DFT results

Calculations on the (121) surface of Tm3Cu4Ge4 [Immm] with PET-MAD (on structures that it relaxed, not DFT) yield a dissociative adsorption barrier of gas-phase H₂ (MLIP, on MLIP-relaxed structures) of 0.16 eV and a MLIP activation barrier Ea for dissociation of adsorbed H₂ at MLIP-optimized geometries of 0.33 eV.